Calculations on Cu₄Na₂S₃ (space group C2/m) with HSE06 + SOC yield a undoped carriers of each sign (600 K) of 2.2e+16 per cm³ and a undoped carriers of each sign (900 K) of 5.9e+17 per cm³.

Calculations on PdTiGe (space group Pnma) with HSE06 + SOC yield a undoped carriers of each sign (300 K) of 6.5e+19 per cm³, a undoped carriers of each sign (600 K) of 1.6e+20 per cm³ and a undoped carriers of each sign (900 K) of 3.3e+20 per cm³.

Calculations on Hf₂SeS₃ (space group P3̄m1) with HSE06 + SOC yield a undoped carriers of each sign (900 K) of 1.7e+16 per cm³.

Calculations on SrYAgS3 (space group C2/m) with HSE06 + SOC yield a undoped carriers of each sign (900 K) of 9.1e+14 per cm³.

Calculations on monoclinic Ga₂Se₃ with r²SCAN + SOC yield a undoped carriers of each sign (900 K) of 2.6e+15 per cm³.

Calculations on AgP₃Se₆ (space group C2) with HSE06 + SOC yield a undoped carriers of each sign (900 K) of 1.6e+16 per cm³.

Calculations on 2H-MoTe₂ (space group P6₃/mmc) with HSE06 + SOC yield a undoped carriers of each sign (600 K) of 3e+15 per cm³ and a undoped carriers of each sign (900 K) of 2.6e+17 per cm³.

With HSE06 + SOC, we obtain for cubic antiperovskite Cu₃PdN a undoped carriers of each sign (300 K) of 3.7e+19 per cm³, a undoped carriers of each sign (600 K) of 8.3e+19 per cm³ and a undoped carriers of each sign (900 K) of 1.5e+20 per cm³.

With r²SCAN + SOC, we obtain for ScSb₃Te₆ (space group R3̄m) (remark: The undoped crystal's own electrons and holes change the coefficient by 10 μV/K or more up to 10¹⁸ per cm³ at 600 K and up to 10¹⁹ at 900 K, and the second set's often at heavier doping and lower temperature too. Those values, of which some even have their sign reversed, hang on the gap, and on giving electrons and holes the same relaxation time. r2SCAN usually makes a gap too narrow. HSE06 gives these bands a gap of 0.87 eV) a undoped carriers of each sign (300 K) of 1.4e+14 per cm³, a undoped carriers of each sign (600 K) of 2.8e+17 per cm³ and a undoped carriers of each sign (900 K) of 5.1e+18 per cm³.

Calculations on InCd₂CuS₄ (space group I4̄2m) with r²SCAN + SOC (remark: The undoped crystal's own electrons and holes change the coefficient by 10 μV/K or more up to 10¹⁸ per cm³ at 600 K and up to 10¹⁹ at 900 K, and the second set's often at heavier doping and lower temperature too. Those values, of which some even have their sign reversed, hang on the gap, and on giving electrons and holes the same relaxation time. r2SCAN usually makes a gap too narrow. HSE06 gives these bands a gap of 1.47 eV) yield a undoped carriers of each sign (600 K) of 9.4e+16 per cm³ and a undoped carriers of each sign (900 K) of 1.4e+18 per cm³.

With r²SCAN + SOC, we obtain for Ag₃SbS₄ (space group I4̄2m) (remark: The undoped crystal's own electrons and holes change the coefficient by 10 μV/K or more up to 10¹⁹ per cm³ at 600 K and up to 10¹⁹ at 900 K, and the second set's often at heavier doping and lower temperature too. Those values, of which some even have their sign reversed, hang on the gap, and on giving electrons and holes the same relaxation time. r2SCAN usually makes a gap too narrow. HSE06 gives these bands a gap of 1.16 eV) a undoped carriers of each sign (300 K) of 9.1e+14 per cm³, a undoped carriers of each sign (600 K) of 3.4e+17 per cm³ and a undoped carriers of each sign (900 K) of 3.6e+18 per cm³.

With HSE06 + SOC, we obtain for Sn₂Ag₃Si₃P₆ (space group I4̄3m) a undoped carriers of each sign (300 K) of 5.9e+15 per cm³, a undoped carriers of each sign (600 K) of 1.8e+18 per cm³ and a undoped carriers of each sign (900 K) of 1.6e+19 per cm³.